Computed values

At the DFT (LDA) level, rhombohedral NiPd (R-3m, No. 166) shows a net magnetic moment of 1.05 μB per formula unit.

At the DFT (LDA) level, cubic CoCuO8Rh4 (F-43m, No. 216) (remark: another spin order may be lower) shows a net moment of 3.58 μB/formula unit.

At the DFT-HSE06 level, MnRh2S4 (Fd-3m) shows a magnetic moment per formula unit of 0.00 μB.

According to r2SCAN+U+rVV10, CaInO(AsO4) (P21/c) has a magnetic moment per formula unit of 0.00 μB.

According to DFT-PBEsol, monoclinic GeO6ThTi (Cm, No. 8) has a magnetic moment of 0.00 μB/formula unit.

According to DFT-PBE, CoPtNi (Imm2) has a magnetic moment of 2.90 μB per formula unit.

According to r2SCAN+rVV10, rhombohedral MgNiO3 (R-3, No. 148) has a net magnetic moment of 0.00 μB per formula unit.

According to r2SCAN+rVV10, rhombohedral MgO6Pb2Te (R-3, No. 148) has a net magnetic moment of 0.00 μB per formula unit.

According to DFT-PBEsol, Co3Pt (P-6m2) has a total magnetic moment of 5.30 μB per formula unit.

At the DFT-r2SCAN level, tetragonal AsCa5Pd2 (I4/mcm, No. 140) shows a total spin moment per formula unit of 0.00 μB.

According to r2SCAN+rVV10, tetragonal Cl5CsSn2 (I4/mcm, No. 140) has a total spin moment of 0.00 μB/formula unit.

At the r2SCAN+rVV10 level, hexagonal BCl3 (trichloroborane) (P6_3/m, No. 176) shows a net magnetic moment of 0.00 μB/formula unit.

According to DFT-r2SCAN, CrFe4Pd (F-43m) has a magnetic moment per formula unit of 15.31 μB.

At the DFT-PBEsol level, elpasolite CrF6KRb2 shows a net magnetisation per formula unit of 3.0 Bohr magnetons.

According to DFT-PBE, ilmenite-type zinc metasilicate (R-3, No. 148) has a net magnetic moment of 0.00 μB per formula unit.

At the r2SCAN+rVV10 level, monoclinic Pa2O3(OH)4·5H2O (C2, No. 5) shows a net moment of 0.00 μB/formula unit.

According to DFT-r2SCAN, tetragonal F4HgTl2 (P4/mmm, No. 123) has a total spin moment of 0.00 μB/formula unit.

At the DFT-r2SCAN level, Cs2KLaF6 (P21/c) shows a magnetic moment of 0.00 μB/formula unit.

At the DFT-r2SCAN level, K2Pd5Se6 (P-3m1) shows a total magnetic moment per formula unit of 0.00 μB.

According to DFT-r2SCAN, hexagonal N6Ti3W (P6_3/mcm, No. 193) has a magnetic moment of 0.00 μB/formula unit.

At the DFT-r2SCAN level, cubic CdLu2O4 (Fd-3m, No. 227) shows a total spin moment per formula unit of 0.00 μB.

At the PBE+U level, spinel cadmium chromium selenide (Fd-3m, No. 227) shows a magnetic moment per formula unit of 6.00 μB.

At the DFT-r2SCAN level, cubic H6NaOsY (F-43m, No. 216) shows a total spin moment of 0.00 μB/formula unit.

According to r2SCAN+rVV10, orthorhombic MgNi2Pd2Pt4 (Imm2, No. 44) (remark: another spin order may be lower) has a net magnetic moment of 2.84 μB per formula unit.